Calculated properties

ZnCu$_2$Mn in P4/mmm | r2SCAN | net magnetization 0.00 μ_B/atom
Ni$_8$W in I4/mmm | r2SCAN | net magnetization 0.18 μ_B/atom
W$_7$SbP$_{16}$O$_{56}$ in P$\bar{1}$ | r2SCAN+U (remark: the magnetic order is undecided) | net magnetization 0.11 μ_B/atom
MnKRbF$_6$ in F$\bar{4}$3m, FM configuration | PBEsol | net magnetization 0.33 μ_B/atom
FeLuNO in P4/mmm, up-up-down-down magnetic structure | LDA | net magnetization 0.00 μ_B/atom
Mn$_4$CaO$_5$ in I4/m | r2SCAN+U | net magnetization 0.00 μ_B/atom
MnMgSiO$_4$ olivine | r2SCAN+U | net magnetization 0.00 μ_B/atom
AlPtTa in P6$_3$/mmc | HSE06 | net magnetization 0.00 μ_B/atom
MnYSr$_2$O$_5$ in Cmc2$_1$ | r2SCAN+U | net magnetization 0.00 μ_B/atom
CdAu$_5$Ce in I$\bar{4}$m2 | r2SCAN (remark: the magnetic order is undecided) | net magnetization 0.16 μ_B/atom
AuV2O6 in P-1 | r2SCAN+U | net magnetization 0.00 μ_B/atom
PdCuTeO$_6$ in C2/c | r2SCAN+U | net magnetization 0.00 μ_B/atom
Li2PaO3 in Cmmm | r2SCAN | net magnetization 0.00 μ_B/atom
Be$_2$RuYB$_2$ in Pbam | r2SCAN (remark: the magnetic order is undecided) | net magnetization 0.00 μ_B/atom
Mg$_3$Se$_4$ in P2$_1$2$_1$2 | r2SCAN+rVV10 | net magnetization 0.00 μ_B/atom
FeHgCl$_{14}$ in C2 | r2SCAN+rVV10 | net magnetization 0.00 μ_B/atom
EuVP$_2$O$_8$ in C2/m | r2SCAN+U | net magnetization 0.67 μ_B/atom
TiCaSiF$_2$ in P3m1 | r2SCAN | net magnetization 0.00 μ_B/atom
UH4C8O6 in P-1 | r2SCAN+rVV10 | net magnetization 0.00 μ_B/atom
Ga$_2$V$_3$TaC$_2$ in P3m1 | r2SCAN (remark: the magnetic order is undecided) | net magnetization 0.03 μ_B/atom
FeCo3Ni3 in P63/m, -3.6% biaxial strain in the (0001) plane | mTASK | net magnetization 1.48 μ_B/atom